First-principles data

BaPd2Zn2 (Fmmm) / SOGGA11 / unit cell volume (Z = 4): 448.5 Å³